Calculated properties

* non-crystalline Si0.75Y0.17Al0.08O0.714N0.774: r2SCAN with HSE06's shift (remark: a learned potential made the glass) calculated E_Tauc 4.758 eV, refractive index at a wavelength of 633 nm 1.868
* non-crystalline 68.4ZrO2-31.6Y2O3 (mol%): r2SCAN with HSE06's shift (remark: a learned potential made the glass) calculated E_Tauc 5.258 eV, refractive index at a wavelength of 633 nm 2.070
* non-crystalline Sb58Se42: r2SCAN with HSE06's shift (remark: a learned potential made the glass; this method failed a lab check: Tauc gap, between like materials) calculated E_Tauc 0.514 eV
* non-crystalline Si0.86Y0.14O0.397N1.022: r2SCAN with HSE06's shift (remark: a learned potential made the glass) calculated E_Tauc 4.576 eV, refractive index at a wavelength of 633 nm 1.960
* amorphous Sb5Se95: r2SCAN with HSE06's shift (remark: a learned potential made the glass; this method failed a lab check: Tauc gap, between like materials) calculated E_Tauc 1.445 eV
* non-crystalline 60.3HfO2-18.6La2O3-9.6Ta2O5-11.5SiO2 (mol%): r2SCAN with HSE06's shift (remark: a learned potential made the glass) calculated E_Tauc 5.347 eV, refractive index at a wavelength of 633 nm 2.005
* non-crystalline Sb28Ge24Te26S22: r2SCAN with HSE06's shift (remark: a learned potential made the glass; this method failed a lab check: Tauc gap, between like materials) calculated E_Tauc 0.633 eV
* non-crystalline Sb39Ge5Se56: r2SCAN with HSE06's shift (remark: a learned potential made the glass; this method failed a lab check: Tauc gap, between like materials) calculated E_Tauc 1.161 eV